Calculated properties

Task: estimate the r²SCAN result for trigonal TiSiC2 (P3m1, #156).
Answer: formation energy from the elements -0.3 eV atom⁻¹

Q: What does PBE give for the neutral N vacancy (site 2 of 4) in alpha-germanium nitride (supercell of 28 atoms)?
A: The average outward relaxation of the first-neighbor shell around the defect is -0.083 angstrom and the maximum host-atom displacement is 0.088 angstrom.

Q: What does r²SCAN give for tetragonal NaAlP2 (I-4m2, #119)?
A: The Fermi-level density of states is 0.121 per eV per atom.

Q: What does HSEsol give for MgAl2Se4 (R3m)?
A: The theoretical band-gap energy is 0.7 eV.

Q: What does r²SCAN+rVV10 give for trigonal Li2MnTeO6 (P-31c, #163)?
A: The maximum on-site magnetic moment is 2.46 Bohr magnetons, the spontaneous magnetization is 0.00 T and the energy gain of the FM state over the most stable alternative spin configuration is -6 meV per magnetic atom.

Task: estimate the PBEsol result for rhombohedral MgCN2 (magnesium cyanamide) (R-3m, #166).
Answer: mean atomic volume 11 Å3/atom

Task: estimate the r²SCAN+rVV10 result for tetragonal SrAu4Zn2 (I4/mmm, #139).
Answer: spectral width of the hyperbolic region 0.00 eV, chroma C* 1, L* 86, a* -1, b* 1 and lowest plasma energy ħω_p over all polarisations 5.39 eV

Task: estimate the r²SCAN result for rhombohedral NaNGeO (R3m, #160).
Answer: electron effective mass 0.37 mₑ

Q: What does r²SCAN give for monoclinic LaP3O9 (lanthanum metaphosphate) (C2/c, #15)?
A: The formation energy from the elements is -2.7 eV atom⁻¹.

Task: estimate the PBE+SOC result for antifluorite lithium selenide.
Answer: reciprocal of the direction-averaged inverse hole effective mass 0.562 mₑ

Task: estimate the r²SCAN result for rhombohedral Na4SrP2 (R-3m, #166).
Answer: ρ 2.41 g/cc, decomposition energy ΔEd (compound minus competing phases) 41 meV/atom and cohesive energy per atom 2.49 eV atom⁻¹

Task: estimate the r²SCAN result for ceria (CeO2) (biaxially strained by -2% in the (001) plane).
Answer: wavenumber of the lowest-lying optical phonon at the Brillouin zone centre (negative if imaginary) 292.2 cm⁻¹